First-principles data

According to r2SCAN+rVV10, C$_{12}$H$_{11}$IN$_{2}$S (Cc, no. 9) has a B/G of 2.62, a P-wave velocity V$_{P}$ of 3.04 km s⁻¹, a shear-wave speed c$_{s}$ of 1.53 km s⁻¹, a v$_{m}$ of 1.72 km s⁻¹, a T$_{Debye}$ of 228 K and a minimal lattice thermal conductivity (k$_{min}$) of 0.68 W m-1 K-1. At the r2SCAN+rVV10 level, C7H3BrFNO3 (P21) shows a B/G of 2.09, a P-wave velocity V$_{P}$ of 3.44 km s⁻¹, a shear-wave speed c$_{s}$ of 1.86 km s⁻¹, a v$_{m}$ of 2.07 km s⁻¹, a T$_{Debye}$ of 271 K and a minimal lattice thermal conductivity (k$_{min}$) of 0.77 W m-1 K-1. According to DFT-r2SCAN, TiCoRhCu (Pmmm) (remark: metallic, and in good metals electrons carry most of the heat) has a B/G of 1.98, a P-wave velocity V$_{P}$ of 6.00 km s⁻¹, a shear-wave speed c$_{s}$ of 3.29 km s⁻¹, a v$_{m}$ of 3.67 km s⁻¹, a T$_{Debye}$ of 469 K and a minimal lattice thermal conductivity (k$_{min}$) of 1.3 W m-1 K-1. At the DFT-r2SCAN level, CuInSeS (R3m) (remark: metallic, and in good metals electrons carry most of the heat) shows a B/G of 3.12, a P-wave velocity V$_{P}$ of 4.19 km s⁻¹, a shear-wave speed c$_{s}$ of 1.99 km s⁻¹, a v$_{m}$ of 2.24 km s⁻¹, a T$_{Debye}$ of 234 K and a minimal lattice thermal conductivity (k$_{min}$) of 0.56 W m-1 K-1. According to r2SCAN+rVV10, Ag$_{3}$TeSe$_{2}$ (P2$_{1}$/m, no. 11) (remark: metallic, and in good metals electrons carry most of the heat) has a B/G of 3.96, a P-wave velocity V$_{P}$ of 2.85 km s⁻¹, a shear-wave speed c$_{s}$ of 1.24 km s⁻¹, a v$_{m}$ of 1.40 km s⁻¹, a T$_{Debye}$ of 144 K and a minimal lattice thermal conductivity (k$_{min}$) of 0.35 W m-1 K-1. At the r2SCAN+rVV10 level, BaGeAs$_{2}$ (I$\bar{4}$2d, no. 122) shows a B/G of 2.14, a P-wave velocity V$_{P}$ of 3.74 km s⁻¹, a shear-wave speed c$_{s}$ of 2.01 km s⁻¹, a v$_{m}$ of 2.24 km s⁻¹, a T$_{Debye}$ of 220 K and a minimal lattice thermal conductivity (k$_{min}$) of 0.47 W m-1 K-1. According to DFT-r2SCAN, Ca$_{2}$MgAg$_{3}$ (P6$_{3}$/mmc, no. 194) (remark: metallic, and in good metals electrons carry most of the heat) has a B/G of 2.46, a P-wave velocity V$_{P}$ of 3.87 km s⁻¹, a shear-wave speed c$_{s}$ of 1.99 km s⁻¹, a v$_{m}$ of 2.23 km s⁻¹, a T$_{Debye}$ of 234 K and a minimal lattice thermal conductivity (k$_{min}$) of 0.54 W m-1 K-1. According to DFT-r2SCAN, rocksalt GeS (Fm$\bar{3}$m, no. 225) has a B/G of 1.26, a P-wave velocity V$_{P}$ of 5.62 km s⁻¹, a shear-wave speed c$_{s}$ of 3.49 km s⁻¹, a v$_{m}$ of 3.85 km s⁻¹, a T$_{Debye}$ of 425 K and a minimal lattice thermal conductivity (k$_{min}$) of 0.96 W m-1 K-1.